{"compound": "CuAl2O4 spinel", "method": "PBE+D3", "unit-cell volume (56 atoms) [Å³]": 533.1, "volume per atom [Å³]": 9.520}